Computed values

According to rMS-RPBEl, cubic CuMgNbNi (F-43m) has a DOS near EF (about ±0.2 eV) of 0.470 states/eV per atom and a Fermi-surface average of vF of 2.861 10⁵ m/s.
According to mBEEF, tetragonal Mo2Si (I4/mcm) (+3.6% shear strain between [100] and [001]) has a DOS near EF (about ±0.2 eV) of 0.738 states/eV per atom, a strain energy of 8.557 meV per atom and a shear stress τ of 5.333 GPa.